According to r2SCAN meta-GGA, CaPd₄Al₃ in R3̄m has an interband ε2 (3 eV) of 4.8 and an interband ε2 (5 eV) of 5.1.

At the r2SCAN meta-GGA level, Y₃Au₂Zn₂Si₄ in Immm shows a permittivity at 633 nm (ε1) of 4.3 and a permittivity at 633 nm (ε2) of 19.

At the r2SCAN+rVV10 level, Rb₂MnS₃ in Cmce shows a magnetisation of 0.20 T.

At the GGA-PBEsol level, Bi2Ti4O11 in C2/m (-2% biaxial strain in the (001) plane) shows an energy relative to the unstrained cell of 8.281 meV/atom and a mean in-plane stress, positive in tension of -5.535 GPa.